crystal; symmetry; functional; volume of the unit cell [Å³]; number of formula units Z
CeNb2N4; Pnma, No. 62; r2SCAN; 339.1; 4